{"formula": "AlCrWO6", "sg": "P42nm", "xc": "r2SCAN+U", "net moment per formula unit [μB]": 0.00}
{"formula": "SnSi4O(AsO4)6", "sg": "R-3c", "xc": "r²SCAN", "net moment per formula unit [μB]": 0.00}
{"formula": "AgRu3", "sg": "Pm-3m", "xc": "r²SCAN", "remark": "another spin order may be lower", "net moment per formula unit [μB]": 3.90}
{"formula": "HfO8V2W", "sg": "Pmmm", "xc": "r2SCAN+rVV10", "remark": "another spin order may be lower", "net moment per formula unit [μB]": 3.32}
{"formula": "B2MnTa2", "sg": "P4/mbm", "xc": "r²SCAN", "net moment per formula unit [μB]": 0.00}
{"formula": "MoS2Te2V", "sg": "P3m1", "xc": "PBE+D3(BJ)", "remark": "another spin order may be lower", "net moment per formula unit [μB]": 0.74}
{"formula": "HfI6V", "sg": "C2/m", "xc": "mBEEF", "net moment per formula unit [μB]": 0.00}
{"formula": "AlF9PbYb2", "sg": "P-1", "xc": "r²SCAN", "net moment per formula unit [μB]": 0.64}
{"formula": "GeSi4", "sg": "P41212", "xc": "r2SCAN+rVV10", "net moment per formula unit [μB]": 0.00}
{"formula": "CaMn2O6Pu", "sg": "Cm", "xc": "r2SCAN+U", "net moment per formula unit [μB]": 12.0}
{"formula": "BCa2F7", "sg": "C2/m", "xc": "r2SCAN+rVV10", "net moment per formula unit [μB]": 0.00}
{"formula": "CoGe2Na2O6", "sg": "Fdd2", "xc": "PBE+U", "remark": "another spin order may be lower", "net moment per formula unit [μB]": 3.00}
{"formula": "Mg3NpN4", "sg": "P2/c", "xc": "r²SCAN", "net moment per formula unit [μB]": 0.00}
{"formula": "FeGaN2", "sg": "I-42d", "xc": "r²SCAN", "net moment per formula unit [μB]": 0.00}
{"formula": "Al4O9Sc2", "sg": "P-3c1", "xc": "r²SCAN", "net moment per formula unit [μB]": 0.00}
{"formula": "Ga3AlSb4", "sg": "I-42m", "xc": "r2SCAN+rVV10", "net moment per formula unit [μB]": 0.00}
{"formula": "Pt2Te", "sg": "Pnma", "xc": "r²SCAN", "net moment per formula unit [μB]": 0.00}
{"formula": "InSc2Zn", "sg": "Fm-3m", "xc": "r²SCAN", "net moment per formula unit [μB]": 0.15}
{"formula": "Y2O2(TeO3)", "sg": "P21/m", "xc": "r²SCAN", "net moment per formula unit [μB]": 0.00}
{"formula": "BaIn2P2", "sg": "P21/m", "xc": "r²SCAN", "net moment per formula unit [μB]": 0.00}
{"formula": "Os2VGa", "sg": "Fm-3m", "xc": "r²SCAN", "net moment per formula unit [μB]": 0.00}
{"formula": "LaIr3Zn2", "sg": "P6/mmm", "xc": "r²SCAN", "net moment per formula unit [μB]": 0.00}
{"formula": "CrNaO6Si2 pyroxene", "xc": "PBE", "remark": "in its own antiferromagnetic order", "net moment per formula unit [μB]": 0.00}
{"formula": "Br2Cl4Sr", "sg": "Cmce", "xc": "r2SCAN+rVV10", "net moment per formula unit [μB]": 0.00}
{"formula": "PdNi2AgCu2", "sg": "Cmmm", "xc": "PBEsol+SOC", "remark": "another spin order may be lower", "net moment per formula unit [μB]": 0.85}
{"formula": "B6Ni20Si3", "sg": "Fm-3m", "xc": "r²SCAN", "net moment per formula unit [μB]": 0.00}
{"formula": "CaV2O6", "sg": "C2/m", "xc": "r²SCAN", "net moment per formula unit [μB]": 0.00}
{"formula": "Ca6MgSr2", "sg": "P-6m2", "xc": "r²SCAN", "net moment per formula unit [μB]": 0.25}
{"formula": "CuNi3O6", "sg": "P1", "xc": "r²SCAN", "remark": "the magnetic order is undecided", "net moment per formula unit [μB]": 1.0}
{"formula": "CrRbSe2", "sg": "R3m", "xc": "HSE06", "net moment per formula unit [μB]": 3.0}
{"formula": "Co3Ga16Lu4", "sg": "P4/mmm", "xc": "PBE", "net moment per formula unit [μB]": 0.00}
{"formula": "Cr2Zr", "sg": "Cmcm", "xc": "r²SCAN", "net moment per formula unit [μB]": 0.1}